We ran HSE06 on Rb₃K₃CrBr₈ in C2/m and found that its largest magnitude of the magnetisation integrated over one Cr-centred atomic sphere is 3.62 Bohr magnetons. We ran HSE06 on TlV₂WO₈ in C2/m and found that its largest magnitude of the magnetisation integrated over one W-centred atomic sphere is 0.28 Bohr magnetons and its largest magnitude of the magnetisation integrated over one V-centred atomic sphere is 0.19 Bohr magnetons.